Crystal	Space group	Method	Unit cell volume (6 atoms) [Å³]	Volume per atom [Å³]
LiOH	P4/nmm	PBE+D3(BJ)	50.49	8.414